First-principles data

Sr2CaP2 (space group Cmc21) / r²SCAN+rVV10 and r²SCAN / Raman shift of the strongest line: 178 1/cm / integrated intensity of the strongest Raman line as a percentage of the total: 13 / scattering efficiency of the strongest Raman line: 120 ×10⁻⁹ per cm per sr / Raman efficiency (total): 890 ×10⁻⁹ per cm per sr / average electronic permittivity εel: 6.37